Computed values

Q: What does r2SCAN+rVV10 give for InGa3Se6 in P21, no. 4?
A: The magnetic moment per atom is 0.00 μB/atom.

Task: estimate the r2SCAN meta-GGA result for Ba5Pd2Sn in I4/mcm.
Answer: magnetic moment per atom 0.05 μB/atom

Task: estimate the r2SCAN meta-GGA result for RbAgPtS3 in P21/m, no. 11.
Answer: magnetic moment per atom 0.00 μB/atom

Task: estimate the HSE06 hybrid DFT result for Ir2SnP2Te in Pc, no. 7.
Answer: magnetic moment per atom 0.00 μB/atom

Q: What does r2SCAN+rVV10 give for D019 WCo3 (ε_biax = -3% in the (0001) plane, all other strains zero)?
A: The magnetic moment per atom is 0.36 μB/atom.

Task: estimate the r2SCAN meta-GGA result for SrLaAl in I4/mmm (remark: the magnetic order is undecided).
Answer: magnetic moment per atom 0.21 μB/atom

Task: estimate the r2SCAN meta-GGA result for La2CoRhGe4 in Amm2, no. 38.
Answer: magnetic moment per atom 0.00 μB/atom

Task: estimate the r2SCAN+U result for UPuO5 in C2/c, no. 15.
Answer: magnetic moment per atom 0.00 μB/atom

Q: What does N12 give for the (100) surface of H2MnOCl2 in Pnma (8.9 Å film)?
A: The magnetic moment per atom is 0.83 μB/atom.

Q: What does DFT-LDA give for a (001) slab of Fe6AlSi5 in Immm, no. 71 (film 5.8 angstroms in thickness)?
A: The magnetic moment per atom is 0.26 μB/atom.

Q: What does PBEsol+SOC give for Co4PtNi in P6/mmm, no. 191?
A: The magnetic moment per atom is 1.32 μB/atom.

Q: What does r2SCAN+U+rVV10 give for InVBr4 in C2/m, no. 12?
A: The magnetic moment per atom is 0.33 μB/atom.

Q: What does r2SCAN meta-GGA give for La12ScIn3 in P4/mmm, no. 123?
A: The magnetic moment per atom is 0.02 μB/atom.

Q: What does r2SCAN+rVV10 give for Nb3ICl7 in P3m1, no. 156?
A: The magnetic moment per atom is 0.00 μB/atom.

Task: estimate the AM05+SOC result for MgNiO2 in I41/amd, no. 141 (+1% (001) biaxial strain) (remark: not the ground state).
Answer: magnetic moment per atom 0.38 μB/atom

Task: estimate the r2SCAN+rVV10 result for Ge2Si3Se5 in Immm, no. 71.
Answer: magnetic moment per atom 0.00 μB/atom

Q: What does r2SCAN meta-GGA give for Sc3Rh2 in P4/mmm, no. 123?
A: The magnetic moment per atom is 0.22 μB/atom.

Task: estimate the DFT (PBEsol) result for LuFe6Sn6 in P6/mmm, no. 191.
Answer: magnetic moment per atom 0.00 μB/atom

Q: What does DFT-LDA give for Rb2CrH5 in P4/mmm, no. 123 (remark: not the ground state)?
A: The magnetic moment per atom is 0.38 μB/atom.

Q: What does r2SCAN+U give for PbCuCoF6 in C2/c?
A: The magnetic moment per atom is 0.00 μB/atom.

Q: What does r2SCAN+rVV10 give for AgMn2SnSe4 in I-42m, no. 121?
A: The magnetic moment per atom is 1.13 μB/atom.

Q: What does r2SCAN meta-GGA give for CaC2-type gadolinium dicarbide (remark: in its own antiferromagnetic order)?
A: The magnetic moment per atom is 0.00 μB/atom.

Task: estimate the r2SCAN meta-GGA result for Be8(SeO5)(SeO4)7 in P1, no. 1.
Answer: magnetic moment per atom 0.00 μB/atom

Task: estimate the r2SCAN meta-GGA result for SrCaAl in Cmcm.
Answer: magnetic moment per atom 0.13 μB/atom